Calculated properties

compound, symmetry, method, remark, result
CoFeF6, P-1, r2SCAN+U, -, E_hull 2 meV/atom; D_calc 3.84 g/cc
Li5NCl2, R-3m, DFT-r2SCAN, -, E_hull 0.0 meV/atom; cohesive energy 3.18 eV/atom; D_calc 1.83 g/cc
SrCaMgSbP, Cmc21, r2SCAN+rVV10, -, E_hull 61 meV/atom; cohesive energy 3.60 eV/atom; D_calc 3.55 g/cc; E_form (SOC) -1.138 eV/atom
double perovskite TaDyBa2O6, No. 225, DFT-r2SCAN, 4f levels left out, E_hull 0.0 meV/atom; D_calc 7.83 g/cc; E_form (SOC) -3.472 eV/atom